Computed values

Crystal  Space group  Case  Method  Remark  ΔHf [eV atom⁻¹]  expt.
K3Cd2PdF9  P-3m1  -  r2SCAN meta-GGA  -  -2.48  -
V2Se3  C2/m, no. 12  -  rVV10  -  -0.64  -
BaPdScS3  Cmcm, no. 63  -  r2SCAN meta-GGA  -  -1.73  -
CuMg30ZnO32  P4/mmm, no. 123  -  r2SCAN+U  -  -2.93  -
Cr3Te5  Pm-3m, no. 221  -  SCAN  -  -0.12  -
B5P2AsSb2  P1, no. 1  P1 chemical order, 44% hetero-pairs  HSE06 hybrid DFT  -  -0.03  -
RuCuZn  P4/nmm  -  r2SCAN meta-GGA  -  -0.07  -
BaCo2Si2  I4/mmm, no. 139  -  r2SCAN meta-GGA  -  -0.41  -
NbSi6C3Ge4  R3m, no. 160  -  DFT (PBEsol)  -  0.31  -
Fr2MgSn  Cmcm, no. 63  -  r2SCAN meta-GGA  -  -0.20  -
TiSnPtS6  R3  -  PET-OMAD-S+D3(BJ) (machine-learned potential)  doubtful: it relaxed to a cell whose proportions differ from the given one's by over 8%  -0.80  -
KLiF2  C2/m  -  PET-MAD-S 1.6 (machine-learned potential)  -  -2.98  -
GeO2  Fm-3m  -  r2SCAN+D3(BJ)  -  -1.15  GeO2 (hexagonal, P3121): formation enthalpy = -551 kJ/mol, or -1.904 eV/atom (298 K)
MgCrO2  P4/mmm, no. 123  -  DFT (PBEsol)  not the ground state  -1.92  -
NbPdGe  P-62m, no. 189  -  r2SCAN meta-GGA  -  -0.47  -
C6H8Cl2N4  C2/c, no. 15  -  r2SCAN+rVV10  -  -0.18  -
C14H6CaCuN2O8  P21/c, no. 14  -  r2SCAN+rVV10  -  -0.65  -
Sc4AsS3  I4/mmm, no. 139  -  r2SCAN meta-GGA  -  -1.99  -
Y3Cu4Al2  C2/m  -  optPBE-vdW  -  -0.40  -
Y2GaAl2  C2/m, no. 12  -  r2SCAN meta-GGA  -  -0.58  -
Hf4AlPb  I422  -  optB88-vdW  -  -0.09  -
Mg2HfGa  P4/mmm, no. 123  -  DFT (PBEsol)  -  -0.17  -
ZnIn2SnO6  R3, no. 146  -  DFT-LDA  doubtful: it includes the strain energy of another functional's geometry  -1.86  -
Li2SrCaBi2  P-3m1, no. 164  -  PET-MAD-S 1.6 (machine-learned potential)  -  -0.99  -